Task: estimate the DFT-r2SCAN result for YMgAl (space group Imma).
Answer: volume of the conventional unit cell (Z = 4) 272.3 Å³

Task: estimate the SevenNet-0 (machine-learned potential) result for A15 CoV3.
Answer: volume of the conventional unit cell 100.2 Å³ and number of formula units Z 2

Task: estimate the DFT-r2SCAN result for IrFeMn4 (space group P4/nmm).
Answer: volume of the conventional unit cell (Z = 2) 164.0 Å³

Task: estimate the r2SCAN+SOC result for GaIn2Sr6Si3 (space group C2).
Answer: volume of the conventional unit cell (24 atoms) 748.5 Å³

Q: What does r2SCAN+rVV10 give for Li2PdO3 (space group C2/m)?
A: The volume of the conventional unit cell is 213.1 Å³, the number of atoms in the cell is 24 and the volume per atom is 8.880 Å³.

Q: What does CHGNet 0.3.0 (machine-learned potential) give for HfSnO4 (space group R-3m)?
A: The volume of the conventional unit cell (hexagonal axes, Z = 3) is 200.1 Å³ and the volume per atom is 11.11 Å³.

Q: What does DFT-PBEsol give for In3MgRh (space group Pm-3m)?
A: The volume of the conventional unit cell (5 atoms) is 131.6 Å³.

Task: estimate the SevenNet-0 (machine-learned potential) result for Ga2MgSiO6 (space group I4/m).
Answer: volume of the conventional unit cell 199.8 Å³, number of atoms in the cell 20 and volume per atom 9.989 Å³

Q: What does PET-OMat-S (machine-learned potential) give for BiZnHgBr (space group P3m1)?
A: The volume of the conventional unit cell is 141.8 Å³ and the number of formula units Z is 1.

Task: estimate the DFT-r2SCAN result for PdPtAgB (space group R3m).
Answer: volume of the conventional unit cell (hexagonal axes) 172.1 Å³ and number of atoms in the cell 12

Q: What does r2SCAN+rVV10 give for GeSb2Se7 (space group P-1)?
A: The volume of the conventional unit cell is 540.8 Å³, the number of atoms in the cell is 20 and the volume per atom is 27.04 Å³.

Task: estimate the DFT-PBE result for B4P3N (space group Pm-3m).
Answer: volume of the conventional unit cell (Z = 1) 72.93 Å³

Task: estimate the DFT-r2SCAN result for Mn6YGe6 (space group Immm).
Answer: volume of the conventional unit cell 379.9 Å³ and number of atoms in the cell 26

Task: estimate the DFT-r2SCAN result for TlSbP2O8 (space group P-3).
Answer: volume of the conventional unit cell (Z = 1) 175.3 Å³

Task: estimate the DFT-PBEsol result for CaSrCsO6Br (space group R3).
Answer: volume of the conventional unit cell (hexagonal axes) 483.5 Å³ and number of formula units Z 3

Q: What does SevenNet-0 (machine-learned potential) give for PtRu5 (space group Pmmn)?
A: The volume of the conventional unit cell is 171.8 Å³ and the number of formula units Z is 2.

Task: estimate the DFT-HSE06 result for InCsBr3 (space group Fm-3m).
Answer: volume of the conventional unit cell 1575 Å³, number of atoms in the cell 40 and volume per atom 39.37 Å³

Q: What does SCAN+rVV10 give for SnCdGeO4 (space group Pmc21)?
A: The volume of the conventional unit cell (Z = 2) is 182.2 Å³.

Q: What does r2SCAN+rVV10 give for ErUPt6 (space group P4/mmm)?
A: The volume of the conventional unit cell is 136.7 Å³ and the number of formula units Z is 1.

Q: What does PET-OMat-S (machine-learned potential) give for Al4NiPtAgRu (space group Pmmm)?
A: The volume of the conventional unit cell (8 atoms) is 112.3 Å³.

Q: What does WC give for ZrGe2O6 (space group P-31m)?
A: The volume of the conventional unit cell (9 atoms) is 94.41 Å³ and the volume per atom is 10.49 Å³.

Q: What does DFT-r2SCAN give for BaNaOH (space group P4/nmm)?
A: The volume of the conventional unit cell (8 atoms) is 137.1 Å³ and the volume per atom is 17.14 Å³.

Q: What does DFT-r2SCAN give for CeZnGe (space group P63/mmc)?
A: The volume of the conventional unit cell (12 atoms) is 267.5 Å³.

Task: estimate the DFT-r2SCAN result for Cr2Ta5 (space group R-3m).
Answer: volume of the conventional unit cell (hexagonal axes, Z = 3) 339.5 Å³ and volume per atom 16.17 Å³